At the GLLB-SC level, a two-dimensional crystal of MoSSe (-1% biaxial strain in its plane) shows a calculated band gap of 2.5 eV.
At the r²SCAN+U level, Na2NiRhO6 (C2/c) shows a ρ<sub>calc</sub> of 3.78 g/cc and a ΔE vs. competing phases of 106 meV/atom.